Calculated properties

We ran r²SCAN on BaMnRuSb₂ (P4/nmm, No. 129) and found that its cell volume is 265.4 Å³ and its number of formula units Z is 2. When Cd₄N₂BrI (R-3m, No. 166) is calculated with PET-MAD-S 1.6 (machine-learned potential), the volume of the conventional unit cell (hexagonal axes) is 467.7 Å³ and the number of formula units Z is 3. When LaFeNi₈Si₄ (I4/mcm, No. 140) is calculated with r²SCAN, the cell volume V is 696.6 Å³, the number of atoms in the cell is 56 and the volume per atom is 12.44 Å³. We ran SCAN+rVV10 on BeSiBiSb (Cc) and found that its cell volume V is 407.4 Å³, its number of formula units Z is 4 and its volume per atom is 25.47 Å³. We ran BEEF-vdW on Hf₂SeS (Imma, No. 74) and found that its cell volume is 308.9 Å³ and its number of formula units Z is 4. When Mn2CoPt2Pd3 (Amm2) is calculated with r²SCAN, the unit cell volume is 233.0 Å³ and the number of formula units Z is 2. When simple cubic germanium is calculated with PBEsol, the volume of the unit cell (1 atom) is 18.96 Å³. We ran N12 on BaRuAs₂ (R-3m, No. 166) and found that its unit-cell volume (hexagonal axes) is 258.8 Å³ and its number of formula units Z is 3. We ran PBEsol on MgCdZnO₃ (C2/m, No. 12) and found that its volume of the unit cell is 259.5 Å³, its number of atoms in the cell is 24 and its volume per atom is 10.81 Å³. When ordered Hg₀.₅Zn₀.₅Te (P-4m2, No. 115) is calculated with PBEsol, the conventional cell volume is 124.4 Å³ and the number of atoms in the cell is 4. When CoMn(TeO₃)₂ (Pmc2₁, No. 26) is calculated with r²SCAN+U, the volume of the unit cell is 309.6 Å³, the number of atoms in the cell is 20 and the volume per atom is 15.48 Å³. When MoW₃Se₂Te₆ (Pmm2, No. 25) is calculated with rev-vdW-DF2, the unit cell volume is 291.4 Å³ and the number of atoms in the cell is 12. We ran r²SCAN on Pt2AgH (P3m1) and found that its volume of the conventional unit cell (Z = 1) is 51.48 Å³. We ran HSE06 on Sr₇Ti₁₂SnO₃₂ (Cm, No. 8) and found that its volume of the unit cell (Z = 2) is 1381 Å³. We ran SevenNet-l3i5 (machine-learned potential) on Na2LiTaO4 (Cm) and found that its unit cell volume (Z = 2) is 188.6 Å³. When HfPdCuSi₂ (I-4m2, No. 119) is calculated with r²SCAN, the conventional cell volume (10 atoms) is 147.9 Å³. We ran r²SCAN on UPdSb₂ (P4/nmm, No. 129) and found that its unit-cell volume (Z = 2) is 186.2 Å³ and its volume per atom is 23.28 Å³. We ran r²SCAN+rVV10 on CaYBiSe₄ (P2/m, No. 10) and found that its cell volume V is 198.5 Å³ and its number of atoms in the cell is 7. When Cu₂InGaSe₄ (I-4, No. 82) is calculated with r²SCAN, the unit cell volume is 370.7 Å³, the number of formula units Z is 2 and the volume per atom is 23.17 Å³. When TaNbRh6 (P4/mmm) is calculated with PET-OMat-S (machine-learned potential), the unit cell volume is 118.2 Å³ and the number of formula units Z is 1. When Sc₃Se₂S₂ (C2/m, No. 12) is calculated with MACE-MPA-0 (machine-learned potential), the conventional cell volume is 314.1 Å³ and the number of atoms in the cell is 14. We ran HSE06 on Ti₂GeO₆ (P4₂/mnm, No. 136) and found that its unit cell volume (18 atoms) is 179.6 Å³ and its volume per atom is 9.980 Å³. When MgCuP (P-62m, No. 189) is calculated with PET-OMAD-S (machine-learned potential), the conventional cell volume is 129.1 Å³ and the number of formula units Z is 3. We ran PBEsol on Ba₃Ti₂O₃S₄ (P6₃, No. 173) and found that its unit cell volume is 529.0 Å³ and its number of atoms in the cell is 24. We ran r²SCAN on Zn₃In₂S₆ (P3m1, No. 156) and found that its unit cell volume (11 atoms) is 237.4 Å³. We ran PBEsol on Pt₄CoRhCu₈ (P2/m, No. 10) and found that its conventional cell volume is 178.7 Å³ and its number of formula units Z is 1. We ran r²SCAN on Tm₂CuNiO₆ (R3, No. 146) and found that its unit cell volume (hexagonal axes, 30 atoms) is 314.1 Å³ and its volume per atom is 10.47 Å³. When Cu6Sn2BiSb (P-6m2) is calculated with PBEsol, the conventional cell volume is 178.8 Å³ and the number of formula units Z is 1. We ran LDA on D022 tantalum trialuminide (I4/mmm, No. 139) and found that its conventional cell volume (8 atoms) is 122.3 Å³. When KAg₃HfTe₄ (P-43m, No. 215) is calculated with PBEsol, the unit-cell volume (9 atoms) is 303.9 Å³. We ran MACE-MPA-0 (machine-learned potential) on Sr₂TiSnO₆ (Pmm2, No. 25) and found that its unit-cell volume is 131.3 Å³ and its number of formula units Z is 1. We ran r²SCAN+U on CoTiNbO₆ (P4₂nm, No. 102) and found that its cell volume V (18 atoms) is 185.9 Å³.